Computed values

Crystal  Symmetry  Method  Unit cell volume [Å³]  Number of atoms in the cell  Volume per atom [Å³]
monoclinic Sc2GeSe  C2/m  PET-OMat-S (machine-learned potential)  168.3  8  21.04